Calculated properties

Calculations on a-Si29As27Ge9Se35 with r²SCAN+rVV10 (remark: a learned potential made the glass; its conductivities tend to be high) yield a Cahill–Pohl κ_min at 300 K of 0.38 W/m·K, a Cahill–Pohl κ_min in the high-temperature limit of 0.39 W/m·K, a compressional wave velocity of 3.01 km s⁻¹ and a shear wave velocity of 1.69 km s⁻¹.

With r²SCAN+rVV10, we obtain for amorphous In68Sn23Si9 oxide (remark: a learned potential made the glass) a Cahill–Pohl κ_min at 300 K of 0.93 W/m·K, a Cahill–Pohl κ_min in the high-temperature limit of 1.0 W/m·K, a compressional wave velocity of 5.10 km s⁻¹ and a shear wave velocity of 2.60 km s⁻¹.

Calculations on a-Ge39As22Te39 with r²SCAN+rVV10 (remark: a learned potential made the glass; its conductivities tend to be high) yield a Cahill–Pohl κ_min at 300 K of 0.33 W/m·K, a Cahill–Pohl κ_min in the high-temperature limit of 0.33 W/m·K, a compressional wave velocity of 2.70 km s⁻¹ and a shear wave velocity of 1.49 km s⁻¹.

Calculations on amorphous 54.7ZnO–33.5SiO2–11.7In2O3 (mol%) with r²SCAN+rVV10 (remark: a learned potential made the glass) yield a Cahill–Pohl κ_min at 300 K of 0.95 W/m·K, a Cahill–Pohl κ_min in the high-temperature limit of 1.1 W/m·K, a compressional wave velocity of 5.15 km s⁻¹ and a shear wave velocity of 2.58 km s⁻¹.

With r²SCAN+rVV10, we obtain for amorphous 19.8Al2O3–37.1SiO2–28.7HfO2–14.4MgO (mol%) (remark: a learned potential made the glass) a Cahill–Pohl κ_min at 300 K of 1.1 W/m·K, a Cahill–Pohl κ_min in the high-temperature limit of 1.2 W/m·K, a compressional wave velocity of 5.51 km s⁻¹ and a shear wave velocity of 3.06 km s⁻¹.

With r²SCAN+rVV10, we obtain for amorphous Si54N25H21 at 2.555 g/cm³ (remark: a learned potential made the glass) a Cahill–Pohl κ_min at 300 K of 1.4 W/m·K, a Cahill–Pohl κ_min in the high-temperature limit of 1.9 W/m·K, a compressional wave velocity of 8.29 km s⁻¹ and a shear wave velocity of 4.72 km s⁻¹.

Calculations on a-Hf0.6Al0.2Zr0.14Si0.06O0.778N0.748 with r²SCAN+rVV10 (remark: a learned potential made the glass) yield a Cahill–Pohl κ_min at 300 K of 1.0 W/m·K, a Cahill–Pohl κ_min in the high-temperature limit of 1.2 W/m·K, a compressional wave velocity of 5.43 km s⁻¹ and a shear wave velocity of 2.90 km s⁻¹.

With r²SCAN+rVV10, we obtain for amorphous Si22Ge19As7Se52 (remark: a learned potential made the glass; its conductivities tend to be high) a Cahill–Pohl κ_min at 300 K of 0.33 W/m·K, a Cahill–Pohl κ_min in the high-temperature limit of 0.34 W/m·K, a compressional wave velocity of 2.67 km s⁻¹ and a shear wave velocity of 1.47 km s⁻¹.

Calculations on a-Si0.65Al0.3Y0.05O0.644N0.787 with r²SCAN+rVV10 (remark: a learned potential made the glass) yield a Cahill–Pohl κ_min at 300 K of 1.4 W/m·K, a Cahill–Pohl κ_min in the high-temperature limit of 1.9 W/m·K, a compressional wave velocity of 8.17 km s⁻¹ and a shear wave velocity of 4.62 km s⁻¹.

Calculations on amorphous 10TiO2–90TeO2 (mol%) with r²SCAN+rVV10 (remark: a learned potential made the glass) yield a Cahill–Pohl κ_min at 300 K of 0.57 W/m·K, a Cahill–Pohl κ_min in the high-temperature limit of 0.60 W/m·K, a compressional wave velocity of 3.16 km s⁻¹ and a shear wave velocity of 1.80 km s⁻¹.

With r²SCAN+rVV10, we obtain for amorphous Si73Al27 oxynitride with 62% N (remark: a learned potential made the glass) a Cahill–Pohl κ_min at 300 K of 1.5 W/m·K, a Cahill–Pohl κ_min in the high-temperature limit of 2.0 W/m·K, a compressional wave velocity of 8.59 km s⁻¹ and a shear wave velocity of 5.00 km s⁻¹.

Calculations on amorphous Ge25Sn12Te63 with r²SCAN+rVV10 (remark: a learned potential made the glass; its conductivities tend to be high) yield a Cahill–Pohl κ_min at 300 K of 0.27 W/m·K, a Cahill–Pohl κ_min in the high-temperature limit of 0.27 W/m·K, a compressional wave velocity of 2.41 km s⁻¹ and a shear wave velocity of 1.30 km s⁻¹.